CLa8NiRh2 (No. 10) by DFT (r2SCAN) => partial DOS of La 5d states at EF per eV and La atom 1.22, partial DOS of La 4f states at EF per eV and La atom 0.11, partial DOS of Ni 3d states at EF per eV and Ni atom 0.35, partial DOS of Rh 4d states at EF per eV and Rh atom 0.18, partial DOS of C 2p states at EF per eV and C atom 0.21